{"formula": "CuGe2P3", "sg": "Cc", "xc": "r²SCAN", "modulus of rigidity [GPa]": 59.3, "E [GPa]": 146, "Poisson's ratio σ": 0.23, "D_calc [g/cm^3]": 4.37, "bulk modulus (K) [GPa]": 90.3, "A^U": 0.44, "observed": "CuGe2P3 (E1, F-43m): bulk modulus 86.7 GPa; CuGe2P3 (phase not stated): density 4.318 g/cm³"}
{"formula": "ScCr6Ge6", "sg": "Amm2", "xc": "r²SCAN", "modulus of rigidity [GPa]": 86.7, "E [GPa]": 197, "Poisson's ratio σ": 0.14, "D_calc [g/cm^3]": 6.66, "bulk modulus (K) [GPa]": 87.6, "A^U": 0.15}
{"formula": "HfV₃C₂As₂", "sg": "P3m1", "xc": "r²SCAN", "modulus of rigidity [GPa]": 131, "E [GPa]": 324, "Poisson's ratio σ": 0.23, "D_calc [g/cm^3]": 8.24, "bulk modulus (K) [GPa]": 203, "A^U": 0.29}
{"formula": "TaRu₃", "sg": "P6₃/mmc", "xc": "r²SCAN", "modulus of rigidity [GPa]": 92.5, "E [GPa]": 251, "Poisson's ratio σ": 0.36, "D_calc [g/cm^3]": 13.8, "bulk modulus (K) [GPa]": 296, "A^U": 0.46}